cadmium zinc telluride Cd3ZnTe4 [I-42m, No. 121]
functional: HSE06 with spin–orbit coupling
Seebeck coefficient α at 900 K without doping: -512 uV/K

Ag3SiP7 [P21/m]
functional: r²SCAN with spin–orbit coupling
remark: The undoped crystal's own electrons and holes change the coefficient by 10 μV/K or more up to 10¹⁸ per cm³ at 600 K and up to 10¹⁹ at 900 K, and the second set's often at heavier doping and lower temperature too. Those values hang on the gap, and on giving electrons and holes the same relaxation time. r2SCAN usually makes a gap too narrow. HSE06 gives these bands a gap of 0.96 eV
S (undoped, highest-σ direction, 300 K): 62 uV/K
S (undoped, highest-σ direction, 600 K): 49 uV/K
S (undoped, highest-σ direction, 900 K): 58 uV/K
intrinsic thermopower along the second most conductive direction at 300 K: -573 uV/K
intrinsic thermopower along the second most conductive direction at 600 K: -311 uV/K
intrinsic thermopower along the second most conductive direction at 900 K: -217 uV/K

holmium pentaphosphide (HoP5) [P21/m, No. 11]
functional: HSE06
Seebeck coefficient α at 300 K without doping: -258 uV/K
Seebeck coefficient α at 600 K without doping: -200 uV/K
Seebeck coefficient α at 900 K without doping: -184 uV/K

filled skutterudite ThFe4P12
functional: r²SCAN with spin–orbit coupling
remark: The undoped crystal's own electrons and holes change the coefficient by 10 μV/K or more up to 10¹⁸ per cm³ at 900 K, and the second set's often at heavier doping and lower temperature too. Those values hang on the gap, and on giving electrons and holes the same relaxation time. r2SCAN usually makes a gap too narrow. HSE06 gives these bands a gap of 1.05 eV
Seebeck coefficient α at 600 K without doping: 372 uV/K
Seebeck coefficient α at 900 K without doping: 239 uV/K

tantalum dioxide (TaO2) [I41/a, No. 88]
functional: HSE06 with spin–orbit coupling
Seebeck coefficient α at 900 K without doping: -497 uV/K

platinum monosulfide (PtS) [P42/m, No. 84]
functional: HSE06 with spin–orbit coupling
undoped thermopower at 600 K with ∇T along a: -288 uV/K
undoped thermopower at 900 K with ∇T along a: -213 uV/K
intrinsic Seebeck coefficient along the c axis at 600 K: -516 uV/K
intrinsic Seebeck coefficient along the c axis at 900 K: -292 uV/K

Sn3As2Te2S4 [R-3m, No. 166]
functional: HSE06 with spin–orbit coupling
undoped thermopower at 300 K with ∇T along a: 77 uV/K
undoped thermopower at 600 K with ∇T along a: 51 uV/K
undoped thermopower at 900 K with ∇T along a: 28 uV/K

Sb2OTe2 [C2/m, No. 12]
functional: r²SCAN with spin–orbit coupling
remark: The undoped crystal's own electrons and holes change the coefficient by 10 μV/K or more up to 10¹⁹ per cm³ at 300 K, up to 10²⁰ at 600 K and up to 10²⁰ at 900 K, and the second set's often at heavier doping and lower temperature too. Those values, of which some even have their sign reversed, hang on the gap, and on giving electrons and holes the same relaxation time. r2SCAN usually makes a gap too narrow. HSE06 gives these bands a gap of 0.35 eV
Seebeck coefficient α at 300 K without doping: -140 uV/K
Seebeck coefficient α at 600 K without doping: -100 uV/K
Seebeck coefficient α at 900 K without doping: -91 uV/K